When Ta2ZrWC3 (space group R3m) is calculated with SCAN, the density of states within about 0.2 eV of the Fermi energy is 0.371 states/eV per atom.
When Ni3Sn-type La3Al (space group P63/mmc) is calculated with r2SCAN+SOC, the density of states within about 0.2 eV of the Fermi energy is 1.081 states/eV per atom.
We ran MS-B86bl on ZrNbCr4 (space group F-43m) and found that its density of states within about 0.2 eV of the Fermi energy is 0.613 states/eV per atom.
We ran hybrid DFT (HSE06) on the Hf4SiP(101) surface (space group P4/mcc) (t_film = 8.1 Å) and found that its density of states within about 0.2 eV of the Fermi energy is 0.478 states/eV per atom.